Simulation summary

Within HSE06, Pt3P2 (P-4m2, #115) is found to have an electronic DOS in a window of about ±0.2 eV centered on the Fermi energy of 0.448 states/eV per atom. TmZnGa (P63/mmc, #194) was studied in r²SCAN, where its shear modulus equals 65.7 GPa, its elastic modulus equals 157 GPa, its Poisson's ratio ν equals 0.19, its density equals 8.79 g cm⁻³, its bulk modulus of elasticity equals 82.4 GPa and its universal anisotropy index A^U equals 0.39. C36H30O6 (P-1, #2) was studied in HSE06+D3, where its calculated band-gap energy equals 1.8 eV. Within r²SCAN, RuNiCuAl3 (P4mm, #99) is found to have a density of 6.628 g cm⁻³, a mean nearest-neighbor separation of 2.525 angstrom, an a of 2.974 angstrom, a c-axis length of 8.616 angstrom and an average of the 14 shortest interatomic distances from the Ru site of 2.713 angstrom.